Ta3Au on GaAs(110)
functional: r2SCAN
areal energy density of the interface: 0.98 J/m2

BaSi in contact with SiGe (110)
functional: r2SCAN
areal energy density of the interface: 0.41 J/m2